Simulation summary

formula & space group & functional & result \\
\hline
Ca₁₁Ga₇ & No. 225 & r²SCAN & elastic stiffness C11 62.9 GPa; elastic stiffness C12 22.2 GPa; elastic stiffness C44 25.7 GPa \\
AlCuZn₂ & No. 59 & r²SCAN & elastic stiffness C11 112 GPa; elastic stiffness C12 77.8 GPa; elastic stiffness C13 88.6 GPa; elastic stiffness C22 228 GPa; elastic stiffness C23 58.3 GPa; elastic stiffness C33 218 GPa \\